DFT results

Within r²SCAN, BaBi(BF4)F6 (space group Pnma, No. 62) is found to have an E_f of -2.93 eV atom⁻¹.
Within r2SCAN+rVV10, FrGdMnSe3 (space group Cmcm, No. 63) is found to have an E_f of -1.65 eV atom⁻¹.